{"formula": "Cu2Au8Zn3", "sg": "Cmmm", "xc": "DFT-r2SCAN", "colour CIELAB (L*)": 90, "colour CIELAB (a*)": 1, "colour CIELAB (b*)": 7, "colour CIELAB (C*)": 7}
{"formula": "wurtzite gallium mononitride", "case": "F–Cd complex (F(i)–Cd(Ga))", "xc": "DFT-HSE06", "remark": "Cd_Ga–F_i can rearrange into a lower defect", "net spin moment (charge -1) [μB]": 1, "net spin moment (charge -2) [μB]": 0}
{"formula": "Sr2CuO2ClI", "sg": "I4mm", "case": "(100) surface, 9.9 Å film", "xc": "DFT-r2SCAN", "surface energy [J/m²]": 0.86}
{"formula": "beta-plumbic oxide", "sg": "P4_2/mnm, no. 136", "expt.": "optical gap 1.7 eV (β)", "xc": "DFT-r2SCAN", "calculated band gap [eV]": 0.00}